Calculations on Cs3Mg2Cl7 [I4/mmm] with the Bethe-Salpeter equation (on r2SCAN's bands) yield a total oscillator strength of the lowest bright exciton of 2.56 per nm³, an E(S1) − E(T1) of 182.1 meV, a polarization-maximized oscillator strength of the lowest bright excitonic transition of 3.8 per nm³, a lowest singlet exciton binding energy from the Bethe–Salpeter equation of 0.886 eV, an energy of the first bright exciton relative to the lowest singlet exciton of 0.000 meV and an energy spacing from the lowest singlet exciton (S1) to the first nondark one of 0.000 meV.